compound & symmetry & functional & result \\
\hline
Na2MnTiF8 & Cmmm & r2SCAN+U & effective density of states in the valence band at 300 K 2.7e+20 cm⁻³; separation of the two highest valence bands in the VBM spin channel 1.40 eV; energy distance to the opposite-spin VBM 2.90 eV \\
K2TcBr4Cl2 & C2/m & r2SCAN+rVV10 & average technetium spin moment with its induced spin polarisation included 3 Bohr magnetons \\
Bi3SiS6 & P-1 & r2SCAN+rVV10 & calculated energy band gap 1.1 eV \\
P63/m Ti3Se4(10-10) on Fm-3m CaO(100) & - & r2SCAN+rVV10 & shortest film–substrate distance 1.91 Å \\
CeEuV2O8 & I-4m2 & DFT (r2SCAN) & Ce 5d PDOS per atom integrated over occupied states 1.2; normalized first moment of the occupied Ce 5d projected density of states about E_F -4.99 eV; Ce 4f PDOS per atom integrated over occupied states 1.0; normalized first moment of the occupied Ce 4f projected density of states about E_F -1.35 eV; Eu 5d PDOS per atom integrated over occupied states 1.0; normalized first moment of the occupied Eu 5d projected density of states about E_F -4.76 eV \\
rhombohedral perovskite lanthanum gallium oxide & - & DFT (r2SCAN) & mean phonon frequency ⟨ω⟩ for La atoms 130 cm-1; mean phonon frequency ⟨ω⟩ for Ga atoms 244 cm-1; mean phonon frequency ⟨ω⟩ for O atoms 397 cm-1 \\
ZrTi2NiPd3As4 & Pm & DFT (r2SCAN) & average volume per atom 17 Å3/atom \\
ScTe2 & C2/m & r2SCAN+rVV10 & solar absorptance of an opaque sample 57 %; visible light transmittance of a 10 nm film 25 %; spectral width of the indefinite-permittivity range 0.00 eV; ⟨ε_2^inter⟩ (800–2500 nm) 8.4 \\